Compound, Space group, Theory, Result
Ca2MnN3, C2/c, r²SCAN, Néel transition temperature 60 K; magnetic ordering temperature in the mean-field approximation 181 K; Θ_CW -181 K; bandwidth of the spin-wave dispersion 48 meV; largest spin-wave velocity 19 km s⁻¹
CrV3, R-3m, r²SCAN, Néel transition temperature 859 K; magnetic ordering temperature in the mean-field approximation 1180 K; Θ_CW -1390 K; bandwidth of the spin-wave dispersion 717 meV; largest spin-wave velocity 210 km s⁻¹
Ge2O7V2, C2/c, r2SCAN+U, Néel transition temperature 24 K; magnetic ordering temperature in the mean-field approximation 44 K; Θ_CW -26 K; bandwidth of the spin-wave dispersion 13 meV; largest spin-wave velocity 4.4 km s⁻¹; slowest magnon speed 2.0 km s⁻¹
Ga2GeNiO6, C2/c, r2SCAN+U, Néel transition temperature 7.9 K; magnetic ordering temperature in the mean-field approximation 17 K; Θ_CW 12 K; bandwidth of the spin-wave dispersion 8.0 meV; largest spin-wave velocity 0.69 km s⁻¹; slowest magnon speed 0.37 km s⁻¹
InVCl2F, P4/mmm, r2SCAN+U, Néel transition temperature 100 K; magnetic ordering temperature in the mean-field approximation 139 K; Θ_CW -143 K; bandwidth of the spin-wave dispersion 24 meV; largest spin-wave velocity 10 km s⁻¹
K2Na3O6Os, C2/m, r²SCAN, Néel transition temperature 25 K; magnetic ordering temperature in the mean-field approximation 35 K; Θ_CW -1.9 K; bandwidth of the spin-wave dispersion 27 meV; largest spin-wave velocity 9.9 km s⁻¹; slowest magnon speed 3.4 km s⁻¹
Ca2MnO3, I4/mmm, r2SCAN+U, Néel transition temperature 31 K; magnetic ordering temperature in the mean-field approximation 74 K; Θ_CW -114 K; bandwidth of the spin-wave dispersion 9.3 meV; largest spin-wave velocity 4.7 km s⁻¹
Cl7CsTi2, P2_1/m, r2SCAN+U+rVV10, Néel transition temperature 3.2 K; magnetic ordering temperature in the mean-field approximation 56 K; Θ_CW -45 K; bandwidth of the spin-wave dispersion 18 meV; largest spin-wave velocity 7.2 km s⁻¹; slowest magnon speed 0.76 km s⁻¹
Ag2O10P2U, C2/m, r²SCAN, Néel transition temperature 82 K; magnetic ordering temperature in the mean-field approximation 204 K; Θ_CW -209 K; bandwidth of the spin-wave dispersion 122 meV; largest spin-wave velocity 64 km s⁻¹
CFeO5, P1, r2SCAN+U+rVV10, Néel transition temperature 295 K; magnetic ordering temperature in the mean-field approximation 567 K; Θ_CW -547 K; bandwidth of the spin-wave dispersion 75 meV; largest spin-wave velocity 45 km s⁻¹; slowest magnon speed 9.6 km s⁻¹
CaMg6O8V, P4/mmm, r²SCAN, Néel transition temperature 163 K; magnetic ordering temperature in the mean-field approximation 386 K; Θ_CW -373 K; bandwidth of the spin-wave dispersion 69 meV; largest spin-wave velocity 32 km s⁻¹
CaFe2Ge3, Cmcm, r²SCAN, Néel transition temperature 1000 K; magnetic ordering temperature in the mean-field approximation 1430 K; Θ_CW 223 K; bandwidth of the spin-wave dispersion 581 meV; largest spin-wave velocity 90 km s⁻¹; slowest magnon speed 71 km s⁻¹